When interstitial H in α-Ga$_2$O$_3$ is calculated with r2SCAN with HSE06 band edges, the transition level above valence band (+1/0) is 4.60 eV and the transition level below conduction band (+1/0) is 0.02 eV.
When the Ba self-interstitial in BaAl$_4$S$_7$ (barium aluminum sulfide) (Pmn2$_1$) is calculated with r2SCAN with HSE06 band edges (remark: further charges may be stable), the transition level above valence band (+2/+1) is 3.22 eV, the transition level below conduction band (+2/+1) is 0.93 eV, the transition level above valence band (+1/0) is 3.58 eV and the transition level below conduction band (+1/0) is 0.57 eV.
When a N-for-Se substitution in ordered Mg$_{0.5}$Zn$_{0.5}$Se (R3m) (3a position with (x, y, z) = (0, 0, 0.62)) is calculated with r2SCAN+rVV10 with HSE06 band edges (remark: further charges may be stable), the transition level above valence band (0/-1) is 0.55 eV and the transition level below conduction band (0/-1) is 2.22 eV.
We ran HSE06 on interstitial O paired with a Si monovacancy in 4H-SiC (P6$_3$mc) (remark: v_Si–O_i(-2) can rearrange into a lower defect; v_Si–O_i can rearrange into a lower defect) and found that its transition level above valence band (-1/-2) is 2.64 eV and its transition level below conduction band (-1/-2) is 0.50 eV.